According to r2SCAN and r2SCAN+rVV10, ordered Ga0.5Al0.5Te [P-6m2] has a highest polar longitudinal frequency of 285 cm-1.

At the r²SCAN level, Ti6RhPt5 [C2/m] (remark: metallic, and in good metals electrons carry most of the heat) shows a bulk over shear modulus of 2.25, a longitudinal sound speed of 5.19 km/s, a transverse sound speed of 2.74 km/s, a mean sound speed of 3.06 km/s, a Debye temperature of 368 K and a minimum lattice thermal conductivity of 0.96 W/(m K).

At the r2SCAN + spin-orbit coupling level, SnGe4Te4Se [R3m] shows a valence spin splitting of 130 meV, a conduction spin splitting of 53 meV and a conduction spin splitting coefficient α of 1.2 eV Å.

According to r²SCAN, V2AgTlO6 [C2/c] has a bulk over shear modulus of 3.29, a longitudinal sound speed of 3.41 km/s, a transverse sound speed of 1.59 km/s, a mean sound speed of 1.79 km/s, a Debye temperature of 213 K and a minimum lattice thermal conductivity of 0.59 W/(m K).

According to HSE, C6H10CoN2O8 [C2/c] has a computed band gap of 3.59 eV.

According to r2SCAN+rVV10, amorphous Al0.68Mg0.32O1.025N0.21 (remark: a learned potential made the glass; this method failed its lab check; its conductivities tend to be low) has a Allen-Feldman thermal conductivity at 300 K of 1.47 W/(m K) and a thermal diffusivity at 300 K of 0.608 mm²/s.

According to r2SCAN+rVV10, ScCuBaTe2Se [Cmcm] has an elastic constant (C44) of 31.3 GPa, an elastic constant (C55) of 27.8 GPa and an elastic constant (C66) of 37.8 GPa.

According to rVV10, MoTi3 [I4/mmm] (remark: doubtful: the average over energy may be far from the value at the Fermi level itself, and can even change the other way) has a density of states within about 0.2 eV of the Fermi level of 1.494 states/eV per atom.

At the r²SCAN level, Nb6Ba7O21 [R-3m] shows a mean Bader charge (Ba) of 1.60 e, a mean Bader charge (Nb) of 2.68 e and a mean Bader charge (O) of -1.30 e.

At the r²SCAN level, RbCuF3 [P4/mbm] shows a computed band gap of 1.51 eV.

At the HSE06, on the structure from r2SCAN+U level, Ta2NiO6 [P321] shows an electronic permittivity of 4.94.

At the r²SCAN level, Zr3N [R-3c] shows a unscreened plasma energy of free electrons of 3.06 eV, a least unscreened plasma energy over polarisations of 2.73 eV, a lowest plasmon of 13.67 eV, a sunlight absorbed by an opaque piece of 46 %, a daylight through a 10 nm film of 24 % and a width of hyperbolic range of 0.00 eV.